Computed values

According to SevenNet-0 (machine-learned potential), monoclinic Ca$_6$O$_5$F (C2/m) has a cell volume of 345.7 Å³ and a number of atoms in the cell of 24.
At the r²SCAN level, orthorhombic CrMn$_2$Pd (Pmma) shows a cell volume (Z = 2) of 116.1 Å³.
According to r²SCAN, monoclinic Cu$_2$ZnSiSe$_3$S (Cm) has a cell volume (16 atoms) of 324.2 Å³.
According to MACE-MPA-0 (machine-learned potential), rhombohedral Mn$_2$Hg$_2$S$_3$Se (R3m) (remark: not the ground state) has a cell volume (hexagonal axes) of 613.5 Å³ and a number of formula units Z of 3.
According to vdW-DF-cx, mullite-type BiMn$_2$O$_5$ has a cell volume (Z = 4) of 363.8 Å³.
According to PBE, tetragonal Ba$_2$TiNbO$_6$ (P4/mmm) has a cell volume of 136.0 Å³ and a number of atoms in the cell of 10.
According to r2SCANh, pyrochlore Lu$_2$V$_2$O$_7$ (Fd$\bar{3}$m) has a cell volume (88 atoms) of 964.5 Å³.
According to MACE-MPA-0+D3(BJ) (machine-learned potential), rhombohedral Lu$_6$UO$_{12}$ (R$\bar{3}$) has a cell volume (hexagonal axes, 57 atoms) of 746.9 Å³.
According to r2SCAN+rVV10, Au2SnTe (P21/m) has a cell volume (Z = 2) of 190.2 Å³.
At the PET-OMat-S (machine-learned potential) level, FePt2Ni9 (P4/mmm) shows a cell volume of 141.0 Å³ and a number of formula units Z of 1.
At the BEEF-vdW level, rhombohedral RuCo$_3$Ag (R3m) shows a cell volume (hexagonal axes, Z = 3) of 198.5 Å³ and a volume per atom of 13.23 Å³.
At the r2SCAN+U+rVV10 level, monoclinic Ca$_2$TiWO$_6$ (P2$_1$/c) shows a cell volume (20 atoms) of 230.6 Å³.
According to r²SCAN, orthorhombic OsPSb (Pmn2$_1$) has a cell volume of 108.5 Å³ and a number of atoms in the cell of 6.
At the r2SCAN+SOC level, tetragonal Zr$_2$ZnAl (I4/mmm) shows a cell volume of 150.4 Å³ and a number of formula units Z of 2.
At the r²SCAN level, rhombohedral LuZnAl (R$\bar{3}$m) shows a cell volume (hexagonal axes) of 994.7 Å³ and a number of atoms in the cell of 54.
According to HSE06, tetragonal TiPtZn (P4mm) has a cell volume (Z = 2) of 89.82 Å³.